Calculated properties

Q: What does r²SCAN give for Sr6CaMg5 in Cmmm?
A: The interband ε2 (0.5 eV) is 74, the interband ε2 (0.75 eV) is 35, the interband ε2 (1 eV) is 18, the interband ε2 (1.25 eV) is 12, the interband ε2 (1.5 eV) is 8.2 and the interband ε2 (2 eV) is 7.3.

Task: estimate the r²SCAN result for CaLaGa3 in Cmcm.
Answer: interband ε2 (0.5 eV) 23, interband ε2 (0.75 eV) 23, interband ε2 (1 eV) 23, interband ε2 (1.25 eV) 21, interband ε2 (1.5 eV) 16 and interband ε2 (2 eV) 19